First-principles data

r²SCAN gives rhombohedral CaHfN2 (No. 166) an entropy (298.15 K) of 77.04 J/(mol K). PBEsol+DMFT predicts that tetragonal RuTa3W2 (No. 123) has an electronic specific-heat coefficient γ of 7.860 mJ/(mol K²). r²SCAN predicts that monoclinic Ga2LaMg3 (No. 12) has an E_above_hull of 25 meV/atom, an energy of cohesion of 2.87 eV/atom, a DOS at the Fermi level of 0.33 per eV per atom, an unrenormalized Sommerfeld coefficient γ_0 of 4.68 mJ/(mol K²) and a ρ of 4.24 g/cm3. r²SCAN gives cubic Ba6O8Zr (No. 225) a heat capacity at 50 K and constant volume of 102 J/(mol K), a heat capacity at 100 K and constant volume of 202 J/(mol K), a heat capacity at 200 K and constant volume of 302 J/(mol K), a heat capacity at 298 K and constant volume of 336 J/(mol K), a heat capacity at 600 K and constant volume of 363 J/(mol K) and a heat capacity at 1000 K and constant volume of 370 J/(mol K). PBEsol+DMFT gives tetragonal CdFeSn (No. 129) an electronic specific-heat coefficient γ of 33.60 mJ/(mol K²). PBEsol gives cubic Ca3CdF8 (No. 221) a directionally averaged linear coefficient of thermal expansion (CTE) at room temperature of 18.11 10⁻⁶/K, a Grüneisen γ(300 K) of 1.827, a C_P(T = 300 K) of 272.4 J/(mol K) and an entropy (298.15 K) of 290.9 J/(mol K). r²SCAN predicts that cubic Ca3RhSr (No. 221) has an E_above_hull of 35 meV/atom, an energy of cohesion of 2.91 eV/atom, a DOS at the Fermi level of 0.73 per eV per atom, an unrenormalized Sommerfeld coefficient γ_0 of 8.65 mJ/(mol K²) and a ρ of 2.86 g/cm3. PBEsol+DMFT predicts that triclinic CaCuGe3Pd2Sr (No. 1) has an electronic specific-heat coefficient γ of 10.640 mJ/(mol K²). PET-MAD, harmonic, at constant volume, on a structure that the potential relaxed and DFT didn't gives orthorhombic GaHfO5Sc (No. 62) a MLIP harmonic C_V(298 K) of 148.8 J/(mol K). PBEsol+DMFT predicts that Ta2NbPt3Al6 (Cmmm) has an electronic specific-heat coefficient γ of 12.50 mJ/(mol K²). r²SCAN predicts that tetragonal Ir6MnZn (No. 123) has an E_above_hull of 101 meV/atom, an energy of cohesion of 6.03 eV/atom, a DOS at the Fermi level of 1.03 per eV per atom, an unrenormalized Sommerfeld coefficient γ_0 of 19.36 mJ/(mol K²), a ρ of 18.91 g/cm3 and a DFT+SOC formation energy of -0.101 eV/atom. PBEsol+DMFT gives orthorhombic Ag3Au3Ti4 (No. 65) an electronic specific-heat coefficient γ of 49.26 mJ/(mol K²). r²SCAN gives amorphous W50B40Ta10 (remark: a learned potential made the glass) a DOS at the Fermi level of 0.39 per eV per atom and a band-structure Sommerfeld coefficient γ_band of 1.12 ×10⁻⁴ k_B/K per atom. PET-OMAD-S (machine-learned potential) predicts that trigonal Pb3SSe2 (No. 164) has a softest optical mode frequency at q = 0 (negative if unstable) of 44.22 cm⁻¹, a directionally averaged linear coefficient of thermal expansion (CTE) at room temperature of 23.16 10⁻⁶/K, an in-plane (⊥ c) coefficient of linear thermal expansion at room temperature of 26.70 10⁻⁶/K, a linear thermal expansion coefficient parallel to the c axis at room temperature of 16.08 10⁻⁶/K, a Grüneisen γ(300 K) of 2.304 and a C_P(T = 300 K) of 154.08 J/(mol K). r²SCAN predicts that tetragonal As2Mn2Na2O (No. 139) has an E_above_hull of 102 meV/atom, an energy of cohesion of 3.39 eV/atom, a DOS at the Fermi level of 0.29 per eV per atom, an unrenormalized Sommerfeld coefficient γ_0 of 4.76 mJ/(mol K²) and a ρ of 4.34 g/cm3. r²SCAN predicts that trigonal MoNaNpO6 (No. 163) has an E_above_hull of 151 meV/atom, an energy of cohesion of 5.61 eV/atom, a DOS at the Fermi level of 0.08 per eV per atom, an unrenormalized Sommerfeld coefficient γ_0 of 1.62 mJ/(mol K²), a ρ of 5.96 g/cm3 and a DFT+SOC formation energy of -2.513 eV/atom. r²SCAN+rVV10 predicts that RhBi3 (Cmcm) has an E_above_hull of 92 meV/atom, an energy of cohesion of 3.45 eV/atom, a DOS at the Fermi level of 0.49 per eV per atom, an unrenormalized Sommerfeld coefficient γ_0 of 4.64 mJ/(mol K²), a ρ of 11.72 g/cm3 and a DFT+SOC formation energy of -0.039 eV/atom. In the lab, RhBi3 (β) shows a density of 11 g/cm³ (metastable phase, X-ray). PBEsol+DMFT gives monoclinic AlCoSi (No. 11) an electronic specific-heat coefficient γ of 4.137 mJ/(mol K²). r²SCAN predicts that tetragonal Fe8Ge (No. 139) has an E_above_hull of 87 meV/atom, an energy of cohesion of 4.54 eV/atom, a DOS at the Fermi level of 0.69 per eV per atom, an unrenormalized Sommerfeld coefficient γ_0 of 14.76 mJ/(mol K²) and a ρ of 7.92 g/cm3. r²SCAN gives Pd5AgS (P4/mmm) an E_above_hull of 35 meV/atom, an energy of cohesion of 3.91 eV/atom, a DOS at the Fermi level of 0.44 per eV per atom, an unrenormalized Sommerfeld coefficient γ_0 of 7.21 mJ/(mol K²) and a ρ of 10.3 g/cm3. r²SCAN gives hexagonal Al2CoHf6 (No. 189) an E_above_hull of 0.0 meV/atom, an energy of cohesion of 5.90 eV/atom, a DOS at the Fermi level of 1.02 per eV per atom, an unrenormalized Sommerfeld coefficient γ_0 of 21.69 mJ/(mol K²), a ρ of 11.27 g/cm3 and a DFT+SOC formation energy of -0.339 eV/atom. r²SCAN gives orthorhombic CaPtYZn (No. 38) an E_above_hull of 43 meV/atom, an energy of cohesion of 4.12 eV/atom, a DOS at the Fermi level of 0.60 per eV per atom, an unrenormalized Sommerfeld coefficient γ_0 of 5.68 mJ/(mol K²), a ρ of 6.93 g/cm3 and a DFT+SOC formation energy of -0.764 eV/atom. r²SCAN predicts that TiIrGa5 (P4/mmm) has an E_above_hull of 43 meV/atom, an energy of cohesion of 4.12 eV/atom, a DOS at the Fermi level of 0.39 per eV per atom, an unrenormalized Sommerfeld coefficient γ_0 of 6.44 mJ/(mol K²), a ρ of 8.64 g/cm3 and a DFT+SOC formation energy of -0.399 eV/atom. r²SCAN gives monoclinic Ag8Y3 (No. 12) an E_above_hull of 62 meV/atom, an energy of cohesion of 3.42 eV/atom, a DOS at the Fermi level of 0.52 per eV per atom, an unrenormalized Sommerfeld coefficient γ_0 of 13.4 mJ/(mol K²) and a ρ of 8.35 g/cm3.